CdAl4SbAs3Se [Pm], +0.75% biaxial strain in the (100) plane / PBE0-1/3 / computed minimum direct band gap: 2.791 eV